DFT results

Formula, Symmetry, Functional, Result
orthorhombic sodium metavanadate, "Pbcn, orthorhombic", r2SCAN, shear modulus μ 21 GPa; Young modulus 53 GPa
Ti4MoPd3, P4/mmm, r2SCAN, shear modulus μ 33.8 GPa; Young modulus 94.7 GPa; Poisson's coefficient ν 0.40; mass per unit volume 8.00 g/cm3; bulk modulus 161 GPa; universal anisotropy index A^U 0.51
Sm5TlSi2, I4/mcm, r²SCAN+rVV10, shear modulus μ 33 GPa; Young modulus 84 GPa
orthorhombic BaPdGa3, "Cmcm, orthorhombic", r2SCAN, shear modulus μ 36.4 GPa; Young modulus 92.4 GPa; Poisson's coefficient ν 0.27; mass per unit volume 6.94 g/cm3; bulk modulus 66.1 GPa; universal anisotropy index A^U 0.20